{"compound": "Li3DySb2", "space_group": "P-3m1, #164", "system": "conduction electrons", "method": "r²SCAN + spin-orbit coupling", "remark": "The undoped crystal's own electrons and holes change the coefficient by 10 μV/K or more up to 10²⁰ per cm³ at 300 K, up to 10²⁰ at 600 K and up to 10²⁰ at 900 K, and the second set's often at heavier doping and lower temperature too. Those values hang on the overlap, and on giving electrons and holes the same relaxation time. r2SCAN can close a real gap. In the DFT code and without spin-orbit coupling, HSE06 gives these bands a gap of 0.12 eV", "(PF/τ)_max (300 K) [×10¹⁰ W/(m K² s)]": 9.9, "(PF/τ)_max (600 K) [×10¹⁰ W/(m K² s)]": 37, "(PF/τ)_max (900 K) [×10¹⁰ W/(m K² s)]": 69}
{"compound": "CaH4P2O8", "space_group": "P-1", "system": "holes", "method": "r²SCAN + spin-orbit coupling", "remark": "The holes are so heavy that they may hop rather than move in bands, which the calculation assumes", "(PF/τ)_max (300 K) [×10¹⁰ W/(m K² s)]": 8.2, "(PF/τ)_max (600 K) [×10¹⁰ W/(m K² s)]": 8.7, "(PF/τ)_max (900 K) [×10¹⁰ W/(m K² s)]": 8.1}
{"compound": "zeolite Li-A(BW) (LiAlSiO4·H2O)", "system": "holes in the valence band", "method": "HSE06 + spin-orbit coupling", "remark": "The holes are so heavy that they may hop rather than move in bands, which the calculation assumes", "(PF/τ)_max (300 K) [×10¹⁰ W/(m K² s)]": 9.8, "(PF/τ)_max (600 K) [×10¹⁰ W/(m K² s)]": 12, "(PF/τ)_max (900 K) [×10¹⁰ W/(m K² s)]": 13}
{"compound": "orthorhombic CsAlH4", "system": "holes in the valence band", "method": "HSE06 + spin-orbit coupling", "remark": "The holes are so heavy that they may hop rather than move in bands, which the calculation assumes", "(PF/τ)_max (300 K) [×10¹⁰ W/(m K² s)]": 17, "(PF/τ)_max (600 K) [×10¹⁰ W/(m K² s)]": 18, "(PF/τ)_max (900 K) [×10¹⁰ W/(m K² s)]": 18}
{"compound": "Ag2Cu2TiS4", "space_group": "I-42m, #121", "system": "holes in the valence band", "method": "HSE06 + spin-orbit coupling", "(PF/τ)_max (300 K) [×10¹⁰ W/(m K² s)]": 14, "(PF/τ)_max (600 K) [×10¹⁰ W/(m K² s)]": 30, "(PF/τ)_max (900 K) [×10¹⁰ W/(m K² s)]": 39}
{"compound": "NaBa4CuO4(CO3)2", "space_group": "I-42m, #121", "system": "conduction electrons", "method": "HSE06 + spin-orbit coupling", "(PF/τ)_max (300 K) [×10¹⁰ W/(m K² s)]": 7.4, "(PF/τ)_max (600 K) [×10¹⁰ W/(m K² s)]": 13, "(PF/τ)_max (900 K) [×10¹⁰ W/(m K² s)]": 18}
{"compound": "Be5Te3Se2", "space_group": "I-4m2, #119", "system": "conduction electrons", "method": "r²SCAN + spin-orbit coupling", "maximum power factor per unit relaxation time (PF/τ) for Seebeck magnitudes ≥ 100 μV/K at 300 K [×10¹⁰ W/(m K² s)]": 6.0}
{"compound": "Ag(C4H4N2)(NO2)", "space_group": "C2/c, #15", "system": "holes in the valence band", "method": "HSE06 + spin-orbit coupling", "(PF/τ)_max (300 K) [×10¹⁰ W/(m K² s)]": 8.9, "(PF/τ)_max (600 K) [×10¹⁰ W/(m K² s)]": 13, "(PF/τ)_max (900 K) [×10¹⁰ W/(m K² s)]": 15}